[r²SCAN+DMFT at 600 K with a fixed double counting] CoNi6Al in P4/mmm, #123: relative change in ρ at one-tenth of the assumed scattering rate = 34 %, paramagnetic DMFT electronic thermal conductivity at 600 K = 30.8 W/(m K)
[r²SCAN+DMFT at 600 K with a fixed double counting] YMn6Ge6 in P6/mmm: relative change in ρ at one-tenth of the assumed scattering rate = 5 %, thermoelectric power factor S²σ of the paramagnetic phase at 600 K from DMFT = 0.1 μW/(cm K²), paramagnetic DMFT electronic thermal conductivity at 600 K = 7.9 W/(m K)